Simulation summary

At the MACE-MPA-0 (machine-learned potential) level, BaSrNb2O6 (space group P4/mmm) shows a conventional cell volume of 139.3 Å³ and a number of formula units Z of 1.
According to r²SCAN, cubic Laves phase ZrW₂ has a cell volume V of 444.5 Å³, a number of formula units Z of 8 and a volume per atom of 18.52 Å³.
At the LDA level, rhombohedral PtNiSi₄ (space group R3̄m) shows a unit cell volume (hexagonal axes) of 257.2 Å³ and a number of atoms in the cell of 18.
At the GGA-PBEsol level, LaSb2O4I (space group P4/mmm) shows a conventional cell volume (8 atoms) of 143.5 Å³ and a volume per atom of 17.94 Å³.
At the r²SCAN level, CrIr2Ag (space group P4/mmm) shows a unit cell volume (72 atoms) of 1050 Å³ and a volume per atom of 14.58 Å³.
According to r2SCAN+rVV10, triclinic Cu₄WSe₅ (space group P1̄) has a conventional cell volume (40 atoms) of 836.4 Å³ and a volume per atom of 20.91 Å³.
At the r2SCAN+rVV10 level, tetragonal LiReO₂F₄ (space group P4̄2₁m) shows a unit cell volume of 189.0 Å³ and a number of atoms in the cell of 16.
According to GGA-PBEsol, CeNiAs (space group P63/mmc) has a cell volume V (6 atoms) of 111.1 Å³.